Formula & Space group & Method & Calculated smallest direct gap [eV] \\
\hline
LiZn2GaS4 & I-42m, No. 121 & B3LYP & 4.030 \\